Calculated properties

r²SCAN predicts that Ce<sub>2</sub>Fe<sub>17</sub>N<sub>3</sub> in No. 166 has a site moments (Ce) of -0.70 μB and a site moments (N) of 0.05 μB.
r2SCAN+rVV10 predicts that CaBiCuSe<sub>3</sub> in No. 11 has an energy above hull of 60 meV/atom, a cohesive energy of 3.77 eV/atom, a density of 6.18 g/cm³ and a formation energy with spin-orbit coupling of -0.889 eV/atom.
HSE gives NaDySe<sub>2</sub> in No. 166 (remark: 4f levels left out) a computed band gap of 2.62 eV.
PBEsol with spin–orbit coupling gives Ni<sub>3</sub>Sn<sub>4</sub> in No. 166 a highest phonon energy of 30 meV.
r²SCAN gives Y3Sc3RuTe2 in P-62m a field gradient Vzz (Ru) of 8.36 ×10²¹ V/m², a field gradient's asymmetry (Ru) of 0.00, a quadrupole coupling size (Ru) of 93.0 MHz, a highest NQR line (Ru) of 27.9 MHz, a field gradient Vzz (Te) of -9.77 ×10²¹ V/m² and a field gradient's asymmetry (Te) of 0.00.
HSE gives Li<sub>Be</sub>-Li<sub>Be</sub> in wurtzite beryllia a binding energy (positive if they attract) (Fermi level at mid-gap) of -0.82 eV and a binding energy (positive if they attract) (Fermi level at the conduction band's bottom) of -0.82 eV.
SCAN gives RbKLaYO<sub>4</sub> in No. 10 a hole mass (harmonic mean over directions) of 1.236 m_e.
r2SCAN+U gives Ba<sub>6</sub>Ni<sub>3</sub>Sc<sub>2</sub>IrO<sub>18</sub> in No. 156 a largest atomic moment of 1.05 μB, a magnetisation of 0.00 T and a lead of parallel spins over the best other order of -20 meV per magnetic atom.
r²SCAN predicts that TbIr2Si2 in I4/mmm has a plasma frequency of 4.50 eV, a rms Fermi velocity of 5.75 ×10⁵ m/s, a resistivity times mean free path of 16.4 ×10⁻¹⁶ Ω m², a lowest plasma frequency of 3.89 eV, a highest plasma frequency of 5.52 eV and a resistivity times mean free path along best axis of 11.8 ×10⁻¹⁶ Ω m².
mBEEF gives a neutral Vac<sub>W</sub> center (next to 3 Se and 3 Te) in ordered WS<sub>0.5</sub>SeTe<sub>0.5</sub> in No. 156 (24-atom simulation cell, with respect to the elemental phases) (remark: doubtful: it includes the strain energy of another functional's geometry) a formation energy of 3.26 eV.
r2SCAN+U+rVV10 gives KCuCoBr<sub>5</sub> in No. 15 a hole mass (at 19° from c) of 7.2 m_e, a hole mass (at 19° from the normal to the bc plane) of 12 m_e and a hole mass (along b) of 25 m_e.
r²SCAN gives Sc<sub>3</sub>ZrIn in No. 12 a field gradient Vzz (Zr) of -7.78 ×10²¹ V/m², a field gradient's asymmetry (Zr) of 0.27, a quadrupole coupling size (Zr) of 33.1 MHz, a highest NQR line (Zr) of 9.79 MHz, a field gradient Vzz (In) of 9.96 ×10²¹ V/m² and a field gradient's asymmetry (In) of 0.48.